With r²SCAN+rVV10, we obtain for Au₄InSb₃ in Cmmm a ratio of the second-greatest to the greatest of the three principal plasma energies of 0.94, a share of sunlight that a flat surface absorbs of 16 %, a transmittance of daylight through a film 10 nm thick of 15 %, a plasmonic quality −ε1/ε2 at 633 nm of 1.29, a reflectance at 633 nm of 80 % and a contrast of the reflectance between polarisations at 633 nm of 3 points.

With r²SCAN+rVV10, we obtain for Cu₂Ge₃As₂Te₂ in Cmc2₁ (remark: only rough, in a semimetal) a ratio of the second-greatest to the greatest of the three principal plasma energies of 0.69.

Calculations on Li2Cu5Zn5 in P3m1 with r2SCAN yield a ratio of the second-greatest to the greatest of the three principal plasma energies of 1, a share of sunlight that a flat surface absorbs of 17 %, a transmittance of daylight through a film 10 nm thick of 49 %, a plasmonic quality −ε1/ε2 at 532 nm of 1.84, a reflectance at 532 nm of 75 % and a contrast of the reflectance between polarisations at 532 nm of 1 points.

With r2SCAN, we obtain for Fe₈Ir in I4/mmm a ratio of the second-greatest to the greatest of the three principal plasma energies of 0.92, a share of sunlight that a flat surface absorbs of 39 %, a transmittance of daylight through a film 10 nm thick of 23 %, a plasmonic quality −ε1/ε2 at 250 nm of 0.71, a reflectance at 250 nm of 56 % and a contrast of the reflectance between polarisations at 250 nm of 2 points.

With r²SCAN+rVV10, we obtain for IrGa2 in Cmcm a ratio of the second-greatest to the greatest of the three principal plasma energies of 0.40, a share of sunlight that a flat surface absorbs of 52 %, a transmittance of daylight through a film 10 nm thick of 31 %, a plasmonic quality −ε1/ε2 at 633 nm of 0.00, a reflectance at 633 nm of 42 % and a contrast of the reflectance between polarisations at 633 nm of 2 points.

Calculations on 1T-PdS₂ with r2SCAN yield a ratio of the second-greatest to the greatest of the three principal plasma energies of 1, a share of sunlight that a flat surface absorbs of 37 %, a transmittance of daylight through a film 10 nm thick of 15 %, a plasmonic quality −ε1/ε2 at 633 nm of 0.06, a reflectance at 633 nm of 61 % and a contrast of the reflectance between polarisations at 633 nm of 9 points.

With r2SCAN, we obtain for VRuIr₆ in Fm-3m a ratio of the second-greatest to the greatest of the three principal plasma energies of 1, a share of sunlight that a flat surface absorbs of 26 %, a transmittance of daylight through a film 10 nm thick of 8 %, a plasmonic quality −ε1/ε2 at 633 nm of 0.19, a reflectance at 633 nm of 69 % and a contrast of the reflectance between polarisations at 633 nm of 0 points.